Computed values

Formula & Symmetry & System & Theory & Result \\
\hline
AlPt5P(101) slab & P4/mmm, No. 123 & terminated by a half layer of Pt over Pt and Pt & r2SCAN & work function 4.96 eV \\
BaPb2Te3 & P-3m1 & - & DD-r2SCANH & computed band gap 1.84 eV \\
HgPb2 & P-3m1 & - & r2SCAN & volume 29.2 Å³/atom \\
AlRu4Sc5 & P4/mmm, No. 123 & - & r2SCAN & plasma frequency 5.51 eV; rms Fermi velocity 6.07 ×10⁵ m/s; resistivity times mean free path 10.6 ×10⁻¹⁶ Ω m²; lowest plasma frequency 4.55 eV; highest plasma frequency 5.93 eV; resistivity times mean free path along best axis 9.08 ×10⁻¹⁶ Ω m² \\
Ti4Gd2O11 & C2/c, No. 15 & - & r2SCAN shifted to the HSE06 gap & refractive index at long wavelengths 2.16; electronic permittivity 4.67; refractive index at 589 nm 2.22; birefringence at long wavelengths 0.063; birefringence at 589 nm 0.072; Abbe number 28 \\
ZnBaSi & Pmmm, No. 47 & - & r2SCAN & plasma frequency 2.17 eV; rms Fermi velocity 3.76 ×10⁵ m/s; resistivity times mean free path 41.9 ×10⁻¹⁶ Ω m²; lowest plasma frequency 1.74 eV; highest plasma frequency 2.73 eV; resistivity times mean free path along best axis 28.8 ×10⁻¹⁶ Ω m² \\
Ni2La2O5 & C2/c, No. 15 & neutral missing Ni atom, lattice site 4a (0 0 0), μ_Ni at the Ni-rich limit & r2SCAN+U & change of net moment 2 μB \\
PdNb5 & Cmmm, No. 65 & -2% isotropic strain within the (010) plane & optPBE-vdW & volume 17.3 Å³/atom \\